Formula & Symmetry & System & Functional & Result \\
\hline
VMoC & P3m1, no. 156 & - & PBEsol & bulk modulus 261 GPa \\
Cd$_4$OS$_3$ & P$\bar{4}$3m, no. 215 & - & a thermal average over PBEsol's bands (fitted to HSE06's) & HSE06 conductivity effective mass of electrons 0.171 m0 \\
Sr$_2$GaSnBi & Pmmn, no. 59 & - & r2SCAN+rVV10 & unscreened intraband plasma energy 1.62 eV; minimum unscreened ħω_p over polarizations 0.80 eV; first (lowest) plasmon energy 11.67 eV; solar-weighted absorptance of an optically thick sample 57 %; T$_{vis}$ of a 10 nm film 29 %; hyperbolic bandwidth 0.00 eV \\
BAl3P2As2 & Pmm2 & - & PET-OMat-S (machine-learned potential) & wavenumber of the lowest-lying optical phonon at the Brillouin zone centre (negative if imaginary) 76.33 1/cm; mean κ$_{lat}$ (T = 300 K) 26.00 W/m·K; average lattice thermal conductivity of the isotopically pure crystal at 300 K 26.09 W/m·K \\
Ti3CSb & Cmcm & 121Sb Mössbauer spectrum & r2SCAN & Sb Mössbauer isomer shift with respect to InSb 1.79 mm/s; Sb quadrupole coupling constant -4.52 mm/s; V$_{zz}$(Sb) 10.3 ×10²¹ V/m²; EFG asymmetry parameter η at the Sb site 0.80 \\
Mg$_7$Ag & I4/mmm, no. 139 & - & r2SCAN & spectral reflectance R(λ) at 450 nm 90 %; spectral reflectance R(λ) at 550 nm 90 %; spectral reflectance R(λ) at 633 nm 90 %; spectral reflectance R(λ) at 650 nm 90 % \\
La$_4$NiPt$_3$ & Pmm2, no. 25 & - & r2SCAN & electronic density of states N(E$_F$) with SO coupling 0.72 per eV per atom; cohesive energy with SOC 5.42 eV per atom \\
Fe$_3$PbGe$_2$ & P$\bar{6}$m2, no. 187 & same cell size and shape as Fe$_3$Sn$_2$Pb & AM05 & net magnetization 1.23 μ_B/atom \\